Q: What does r²SCAN, quasi-harmonic to first order, at constant pressure, with the electrons' part, if any give for Sr6Mg23In (Fm-3m)?
A: The heat capacity at constant pressure at 300 K by r2SCAN is 738 J/(mol K).

Task: estimate the r²SCAN, quasi-harmonic to first order, at constant pressure, with the electrons' part, if any result for hexagonal CaNi4B (P6/mmm).
Answer: heat capacity at constant pressure at 300 K by r2SCAN 135.6 J/(mol K)

Q: What does r²SCAN+rVV10, quasi-harmonic to first order, at constant pressure, with the electrons' part, if any give for romarchite (tin(II) oxide) (SnO)?
A: The heat capacity at constant pressure at 300 K by r2SCAN is 43.6 J/(mol K).
When it is measured, the heat capacity is 10.6 cal/(mol K) (298 K).

Task: estimate the r²SCAN, quasi-harmonic to first order, at constant pressure, with the electrons' part, if any result for rhombohedral TaNi4Al3 (R-3m).
Answer: heat capacity at constant pressure at 300 K by r2SCAN 188.8 J/(mol K)

Q: What does r²SCAN, quasi-harmonic to first order, at constant pressure, with the electrons' part, if any give for triclinic CeHf3O8 (P1)?
A: The heat capacity at constant pressure at 300 K by r2SCAN is 236 J/(mol K).

Task: estimate the r²SCAN+rVV10, quasi-harmonic to first order, at constant pressure, with the electrons' part, if any result for tetragonal RbK2Na9Bi4 (P4/mmm).
Answer: heat capacity at constant pressure at 300 K by r2SCAN 416 J/(mol K)

Task: estimate the r²SCAN, quasi-harmonic to first order, at constant pressure, with the electrons' part, if any result for ScGaS3 (P61).
Answer: heat capacity at constant pressure at 300 K by r2SCAN 111.5 J/(mol K)

Task: estimate the r²SCAN+rVV10, quasi-harmonic to first order, at constant pressure, with the electrons' part, if any result for tetragonal ScHg2Sn (P4/mmm).
Answer: heat capacity at constant pressure at 300 K by r2SCAN 103.6 J/(mol K)

Task: estimate the r²SCAN, quasi-harmonic to first order, at constant pressure, with the electrons' part, if any result for cubic Sc2InS4 (Fd-3m).
Answer: heat capacity at constant pressure at 300 K by r2SCAN 165.9 J/(mol K)

Task: estimate the r²SCAN, quasi-harmonic to first order, at constant pressure, with the electrons' part, if any result for Nb3Sb2Te5 (I-43m).
Answer: heat capacity at constant pressure at 300 K by r2SCAN 240 J/(mol K)

Task: estimate the r²SCAN, quasi-harmonic to first order, at constant pressure, with the electrons' part, if any result for 2H-CuAlO2 (P63/mmc).
Answer: heat capacity at constant pressure at 300 K by r2SCAN 71.2 J/(mol K)

Task: estimate the r²SCAN, quasi-harmonic to first order, at constant pressure, with the electrons' part, if any result for C15 SrPd2.
Answer: heat capacity at constant pressure at 300 K by r2SCAN 75.3 J/(mol K)